First-principles data

Compound & Space group & Method & Formation energy per atom [eV/atom] \\
\hline
indium aluminum phosphide InAlP$_{2}$ & P$\bar{4}$m2 & HSE06 & -0.52 \\
Ir-Ni compound IrNi$_{3}$ & Pm$\bar{3}$m & PET-OMat-S (machine-learned potential) & 0.05 \\
potassium palladium selenide K$_{2}$PdSe$_{10}$ & Pbam & optB86b-vdW & -0.38 \\
La$_{2}$C$_{2}$Se & C2/c & r²SCAN & -1.15 \\
Cs3OI & Pm-3m & r²SCAN & -1.38 \\
hafnium zirconium oxide HfZrO$_{6}$ & Pm & rev-vdW-DF2 & -2.65 \\
magnesium aluminum carbide MgAl$_{2}$C$_{2}$ & P6$_{3}$mc & r²SCAN & -0.20 \\
TiVPd8 & P4/m & r²SCAN & -0.37 \\